DFT results

Formula  Space group  Case  Method  Lowest optical phonon at the zone centre (negative if imaginary) [cm⁻¹]
Rh2CdHg3  Cmmm  +3% uniaxial strain along [010], other dimensions held  PET-OMat-S (machine-learned potential)  42.52